At the r2SCAN+rVV10 level, CsUSe₂ (cesium uranium selenide) (P6₃/mmc, hexagonal) shows a heat of formation of -1.63 eV per atom.
At the r²SCAN level, intermetallic TaVMo₆ (Cmmm, orthorhombic) shows a heat of formation of -0.10 eV per atom.